At the r²SCAN level, Ti5Cr in Cmmm (+1.5% shear strain between [001] and [010]) shows a calculated band-gap energy of 0.00 eV.
At the DD-r2SCANH with spin-orbit coupling level, SrMg3SiN4 in I4_1/a (on the r2SCAN structure) shows a calculated band-gap energy of 4.60 eV. In the lab, SrMg3SiN4 (I41/a) shows a band gap of 3.9 eV (approximate).
At the HSE level, CoAl2F9 in P-3m1 shows a calculated band-gap energy of 4.03 eV.
At the HSEsol level, NiAlGe (1 1 0) in F-43m (9.9 Å film) shows a calculated band-gap energy of 0.00 eV.
At the mTASK level, rutile-type manganese difluoride (on the r2SCAN+U structure) shows a calculated band-gap energy of 6.19 eV. Experimentally, it has a band gap of 9.0 eV (rutile).
At the DD-PBE0 level, CsRbSn2O3 in R-3m shows a calculated band-gap energy of 2.22 eV.
According to r²SCAN, Ca3NiO4 in R-3c has a calculated band-gap energy of 1.12 eV.
At the r²SCAN level, YPd4As2 in Cmmm shows a calculated band-gap energy of 0.00 eV.
According to HISS, FeCo2 (0 0 1) in C2/m (4.0 Å film) has a calculated band-gap energy of 0.00 eV.
At the GGA-PBEsol level, Y6PdIn2 in P-62m shows a calculated band-gap energy of 0.00 eV.
According to r2SCAN0, H-type lanthanum pyrosilicate has a calculated band-gap energy of 8.03 eV.
At the HSE level, C12H24N2O2 in P2_1/c shows a calculated band-gap energy of 6.29 eV.